Calculated properties

[HSE] trigonal Al1 S3 Si1 [P3̄1m]: unit cell volume = 192.1 Å³, number of atoms in the cell = 10, volume per atom = 19.21 Å³